Simulation summary

crystal  space group  method  total magnetic moment per atom [Bohr magnetons per atom]
barium silver zinc nitride (Ba2AgZnN)  P2_1/m, monoclinic  r2SCAN+rVV10  0.1